First-principles data

Compound, Space group, Functional, Result
cubic lanthanum gallium oxide La3Ga5O12, Ia-3d, DFT-r2SCAN, magnitude of CQ(O) 4.60 MHz; highest NQR transition frequency for O 1.31 MHz
monoclinic ordered Na0.5Li0.5NO3, C2/c, DFT-r2SCAN, magnitude of CQ(Li) 0.024 MHz; highest NQR transition frequency for Li 0.012 MHz; electric field gradient Vzz at N -0.30 ×10²¹ V/m²; N quadrupolar asymmetry parameter ηQ 0.78; magnitude of CQ(N) 0.146 MHz; highest NQR transition frequency for N 0.138 MHz
rhombohedral CaSb2Te4, R-3m, r2SCAN+rVV10, magnitude of CQ(Sb) 9.35 MHz; highest NQR transition frequency for Sb 2.80 MHz
ZnH2Cl2, P42/mmc, r2SCAN+rVV10, magnitude of CQ(H) 0.223 MHz; highest NQR transition frequency for H 0.168 MHz; electric field gradient Vzz at Cl -12.4 ×10²¹ V/m²; Cl quadrupolar asymmetry parameter ηQ 0.78; magnitude of CQ(Cl) 24.4 MHz; highest NQR transition frequency for Cl 13.4 MHz
trigonal ordered Cs0.5Na0.5BCl4, P-3, r2SCAN+rVV10, magnitude of CQ(Na) 0.104 MHz; highest NQR transition frequency for Na 0.052 MHz; electric field gradient Vzz at B -0.081 ×10²¹ V/m²; B quadrupolar asymmetry parameter ηQ 0.00; magnitude of CQ(B) 0.080 MHz; highest NQR transition frequency for B 0.040 MHz
hexagonal intermetallic HfTi5Al3, P6_3/mcm, DFT-r2SCAN, magnitude of CQ(Al) 3.48 MHz; highest NQR transition frequency for Al 0.977 MHz
RbLiF3, P21/c, DFT-r2SCAN, magnitude of CQ(Li) 0.094 MHz; highest NQR transition frequency for Li 0.051 MHz
tetragonal IInNiO6, P4_2nm, DFT-r2SCAN, magnitude of CQ(In) 75.1 MHz; highest NQR transition frequency for In 12.5 MHz; electric field gradient Vzz at I 1.61 ×10²¹ V/m²; I quadrupolar asymmetry parameter ηQ 0.75; magnitude of CQ(I) 26.7 MHz; highest NQR transition frequency for I 7.37 MHz
tetragonal intermetallic Nb2NiRh, P4/mmm, DFT-r2SCAN, magnitude of CQ(Ni) 6.69 MHz; highest NQR transition frequency for Ni 3.35 MHz; electric field gradient Vzz at Rh 0.43 ×10²¹ V/m²; Rh quadrupolar asymmetry parameter ηQ 0.00
hexagonal barium gold indium germanide Ba3AuIn3Ge2, P-62m, DFT-r2SCAN, magnitude of CQ(In) 104 MHz; highest NQR transition frequency for In 17.2 MHz; electric field gradient Vzz at Ge -19.5 ×10²¹ V/m²; Ge quadrupolar asymmetry parameter ηQ 0.00; magnitude of CQ(Ge) 92.6 MHz; highest NQR transition frequency for Ge 15.4 MHz
tetragonal intermetallic Mn2VGa, P4/mmm, DFT-r2SCAN, magnitude of CQ(V) 0.936 MHz; highest NQR transition frequency for V 0.201 MHz; electric field gradient Vzz at Ga 4.01 ×10²¹ V/m²; Ga quadrupolar asymmetry parameter ηQ 0.00; magnitude of CQ(Ga) 16.6 MHz; highest NQR transition frequency for Ga 8.29 MHz
tetragonal indium antimonide InSb, P4_2/mnm, r2SCAN+rVV10, magnitude of CQ(Sb) 7.80 MHz; highest NQR transition frequency for Sb 2.33 MHz
Na2PtH4, I4/mmm, DFT-r2SCAN, magnitude of CQ(H) 0.082 MHz; highest NQR transition frequency for H 0.061 MHz
hexagonal intermetallic Hf3Zr3AlBi2, P-62m, DFT-r2SCAN, magnitude of CQ(Zr) 37.3 MHz; highest NQR transition frequency for Zr 10.7 MHz; electric field gradient Vzz at Al -2.34 ×10²¹ V/m²; Al quadrupolar asymmetry parameter ηQ 0.00; magnitude of CQ(Al) 8.29 MHz; highest NQR transition frequency for Al 2.49 MHz
trigonal rubidium indium vanadium bromide RbInVBr6, P-31c, r2SCAN+U+rVV10, magnitude of CQ(In) 8.65 MHz; highest NQR transition frequency for In 1.44 MHz; electric field gradient Vzz at V 0.21 ×10²¹ V/m²; V quadrupolar asymmetry parameter ηQ 0.10; magnitude of CQ(V) 0.260 MHz; highest NQR transition frequency for V 0.056 MHz
orthorhombic sodium zinc fluoride NaZnF3, Pnma, DFT-r2SCAN, magnitude of CQ(Zn) 1.30 MHz; highest NQR transition frequency for Zn 0.351 MHz
Rb3LiNp3Se8, R-3m, r2SCAN+rVV10, magnitude of CQ(Li) 0.025 MHz; highest NQR transition frequency for Li 0.013 MHz
triclinic ordered Sr0.5Ca0.5AlSiN3, P1, DFT-r2SCAN, magnitude of CQ(Ca) 2.30 MHz; highest NQR transition frequency for Ca 0.492 MHz
orthorhombic GeHPt2Pu, Cmcm, DFT-r2SCAN, magnitude of CQ(H) 0.067 MHz; highest NQR transition frequency for H 0.051 MHz
monoclinic B2CrF8, C2/c, r2SCAN+U, magnitude of CQ(B) 0.734 MHz; highest NQR transition frequency for B 0.396 MHz
tetragonal intermetallic Ti4CoNi, P4/mmm, DFT-r2SCAN, magnitude of CQ(Ni) 5.00 MHz; highest NQR transition frequency for Ni 2.50 MHz
rhombohedral F6HfHg3O2, R-3m, r2SCAN+rVV10, magnitude of CQ(O) 10.6 MHz; highest NQR transition frequency for O 3.19 MHz; electric field gradient Vzz at F 1.91 ×10²¹ V/m²; F quadrupolar asymmetry parameter ηQ 0.14
orthorhombic zinc scandium chromium sulfide ZnScCrS4, Imma, DFT-r2SCAN, magnitude of CQ(Sc) 4.47 MHz; highest NQR transition frequency for Sc 0.860 MHz; electric field gradient Vzz at Cr -1.16 ×10²¹ V/m²; Cr quadrupolar asymmetry parameter ηQ 0.16; magnitude of CQ(Cr) 4.22 MHz; highest NQR transition frequency for Cr 2.12 MHz
tetragonal intermetallic Nb2VW, P4/mmm, DFT-r2SCAN, magnitude of CQ(V) 0.791 MHz; highest NQR transition frequency for V 0.169 MHz; electric field gradient Vzz at W -3.83 ×10²¹ V/m²; W quadrupolar asymmetry parameter ηQ 0.65
SrCaMnTe3, Cmcm, r2SCAN+rVV10, magnitude of CQ(Ca) 0.536 MHz; highest NQR transition frequency for Ca 0.115 MHz; electric field gradient Vzz at Mn 1.95 ×10²¹ V/m²; Mn quadrupolar asymmetry parameter ηQ 0.91; magnitude of CQ(Mn) 15.6 MHz; highest NQR transition frequency for Mn 4.18 MHz
orthorhombic BaCu2Ge3O9·H2O, Cmcm, r2SCAN+U, magnitude of CQ(Cu) 67.4 MHz; highest NQR transition frequency for Cu 33.8 MHz; electric field gradient Vzz at H 3.27 ×10²¹ V/m²; H quadrupolar asymmetry parameter ηQ 0.10; magnitude of CQ(H) 0.226 MHz; highest NQR transition frequency for H 0.175 MHz
hexagonal potassium bismuth zinc oxide KBiZn4O7, P6_3mc, DFT-r2SCAN, magnitude of CQ(Bi) 11.2 MHz; highest NQR transition frequency for Bi 1.87 MHz
LaCu2Zn, P63/mmc, DFT-r2SCAN, magnitude of CQ(Cu) 40.3 MHz; highest NQR transition frequency for Cu 20.1 MHz; electric field gradient Vzz at Zn 8.51 ×10²¹ V/m²; Zn quadrupolar asymmetry parameter ηQ 0.00; magnitude of CQ(Zn) 25.1 MHz; highest NQR transition frequency for Zn 7.53 MHz
Nb4AlB, P4/mcc, DFT-r2SCAN, magnitude of CQ(Al) 2.93 MHz; highest NQR transition frequency for Al 0.878 MHz; electric field gradient Vzz at B 1.17 ×10²¹ V/m²; B quadrupolar asymmetry parameter ηQ 0.00; magnitude of CQ(B) 1.15 MHz; highest NQR transition frequency for B 0.573 MHz
rhombohedral NOZr6, R32, DFT-r2SCAN, magnitude of CQ(N) 0.116 MHz; highest NQR transition frequency for N 0.087 MHz
RbAuHfTe3, P21/m, r2SCAN+rVV10, magnitude of CQ(Hf) 946 MHz; highest NQR transition frequency for Hf 202 MHz
Nb2N, Pnnm, DFT-r2SCAN, magnitude of CQ(N) 0.058 MHz; highest NQR transition frequency for N 0.045 MHz